GeBrCl (space group Pmn21) by rev-vdW-DF2 -> unit-cell volume (Z = 2) 168.5 Å³
MgFe3C (space group Pm-3m) by DFT (r2SCAN) (remark: doubtful) -> unit cell volume (Z = 1) 59.02 Å³
CaF2 (space group Fm-3m) by PBEsol+D3(BJ) -> conventional cell volume (Z = 4) 155.8 Å³
ZnInVF6 (space group C2) by r2SCAN+U -> cell volume 292.1 Å³, number of formula units Z 2, volume per atom 16.23 Å³
YAuS2 (space group P2/m) by SevenNet-l3i5 (machine-learned potential) -> unit cell volume (8 atoms) 194.2 Å³
farringtonite Mg3(PO4)2 (space group P21/c) by PET-MAD (a learned potential that was trained on r2SCAN), at its own relaxed structure and not DFT's -> cell volume V 316.2 Å³, number of formula units Z 2
Ra2LuAmO6 (space group Fm-3m) by DFT (r2SCAN) -> unit cell volume (40 atoms) 653.6 Å³, volume per atom 16.34 Å³
Sc4CS3 (space group Cmmm) by PET-MAD-S 1.6 (machine-learned potential) -> unit cell volume (16 atoms) 264.9 Å³